DFT results

Sr2CaSnN (space group P4/mmm, #123); r²SCAN+rVV10; ε_2^inter(3 eV) 7.1; ε_2^inter(5 eV) 3.9